Calculated properties

When rock-salt TiC is calculated with SevenNet-0 (machine-learned potential), the cell volume V (Z = 4) is 81.48 Å³ and the volume per atom is 10.18 Å³.